Cl on S's site in AsSF (P21/m) (in the growth that favours it most) was studied in r²SCAN+rVV10 with HSE06 band edges, where its formation energy at the VBM for charge state +1 equals -0.02 eV, its formation energy at the VBM for charge state 0 equals 1.24 eV and its formation energy at the VBM for charge state -1 equals 3.39 eV. A H interstitial (H(i)) in Tl3BSe3 (P2_1/m) (at the defect's most favorable μ limit) was studied in r²SCAN+rVV10 with HSE06 band edges, where its formation energy at the VBM for charge state +1 equals 0.76 eV and its formation energy at the VBM for charge state -1 equals 1.45 eV. Within r²SCAN with HSE06 band edges, O vacancy in Na5Pr4Si4O16F (I-4) (site 8g at 0.2 0.77 0.05, in the growth that favours it most) (remark: further charges may be stable) is found to have a formation energy at the VBM for charge state +2 of -6.36 eV, a formation energy at the VBM for charge state +1 of -2.45 eV and a formation energy at the VBM for charge state 0 of 1.04 eV. Interstitial Se (Se(i)) in Zn3BeSe4 (I-42m) (at the defect's most favorable μ limit) was studied in r²SCAN with HSE06 band edges, where its formation energy at the VBM for charge state +2 equals 1.94 eV, its formation energy at the VBM for charge state +1 equals 2.08 eV, its formation energy at the VBM for charge state 0 equals 2.53 eV and its formation energy at the VBM for charge state -2 equals 8.41 eV. Interstitial Sr in SrSc2(SeO3)4 (P-1) (in the growth that favours it most) was studied in r²SCAN with HSE06 band edges (remark: further charges may be stable), where its formation energy at the VBM for charge state +2 equals -1.93 eV, its formation energy at the VBM for charge state +1 equals 1.69 eV and its formation energy at the VBM for charge state 0 equals 4.53 eV. Within r²SCAN with HSE06 band edges, interstitial O (O(i)) in Ca2BiO2(AsO4) (Cmc2_1) (at the defect's most favorable μ limit) (remark: further charges may be stable) is found to have a formation energy at the VBM for charge state +1 of 1.67 eV, a formation energy at the VBM for charge state 0 of 2.30 eV, a formation energy at the VBM for charge state -1 of 4.20 eV and a formation energy at the VBM for charge state -2 of 5.73 eV. Ge vacancy in Cu2CdGeTe3S (Cm) (in the growth that favours it most) was studied in r²SCAN+rVV10 with HSE06 band edges, where its formation energy at the VBM for charge state +2 equals 1.94 eV, its formation energy at the VBM for charge state -2 equals 3.22 eV, its formation energy at the VBM for charge state -3 equals 3.84 eV and its formation energy at the VBM for charge state -4 equals 5.23 eV. Within r²SCAN with HSE06 band edges, interstitial O in YOF (Pnma) (in the growth that favours it most) is found to have a formation energy at the VBM for charge state +2 of 0.64 eV, a formation energy at the VBM for charge state +1 of 1.49 eV, a formation energy at the VBM for charge state 0 of 2.45 eV, a formation energy at the VBM for charge state -1 of 4.61 eV and a formation energy at the VBM for charge state -2 of 6.32 eV.